Calculated properties

compound  space group  functional  result
Cr8Co  No. 12  r²SCAN  volume of the unit cell (18 atoms) 202.9 Å³
ZnGaNO  Pmc21  GGA-PBEsol  volume of the unit cell 93.20 Å³; number of formula units Z 2; volume per atom 11.65 Å³